Simulation summary

MgMoRh$_2$ [P4/mmm] by LDA → density of states N(E) averaged over approximately E$_F$ ± 0.2 eV 0.680 states/eV per atom
HoY$_2$N$_3$ [P$\bar{3}$m1] by r2SCAN shifted to the HSE06 gap (remark: 4f levels left out) → computed blueshift of the absorption onset from the bandgap 0.46 eV, threshold energy for direct absorption of 10 per micrometer 1.61 eV, direct optical absorption coefficient α at λ = 589 nm 19 per μm, maximum theoretical PV efficiency for a 0.5-micrometer-thick absorber (direct absorption only) 19.5 %
a-Al$_2$HfO$_5$, Co replacing Al by HSE06 (remark: this method missed its lab check; a learned potential made the glass; only 2 of 6 sites gave a value) → spread (1σ) across sites of the vertical defect level above E$_v$ for charge -1 to -2 0.58 eV
Rb₂NaRhF₆ [Fm3̄m] by r2SCAN → mean net atomic charge of Rb from Bader analysis 0.91 e, mean net atomic charge of Na from Bader analysis 0.91 e, mean net atomic charge of Rh from Bader analysis 1.65 e, mean net atomic charge of F from Bader analysis -0.73 e
LiCaPuO$_5$ [C2/c] by r2SCAN+U → size of the spin moment per plutonium atom with spin-orbit interaction included 1.02 μB
ZnNi$_9$O$_{10}$ [P$\bar{1}$], (1 2 0) surface by r2SCAN+U → γ$_{surf}$ 1.10 J/m^2
CsTh$_2$As$_3$ [P$\bar{3}$m1] by rev-vdW-DF2 → density 7.01 g/cm³
Ca$_6$Pd$_5$Ag [Cmmm] by r2SCAN → reflectivity for light of wavelength 450 nm 51 %, reflectivity for light of wavelength 550 nm 69 %, reflectivity for light of wavelength 633 nm 77 %, reflectivity for light of wavelength 650 nm 78 %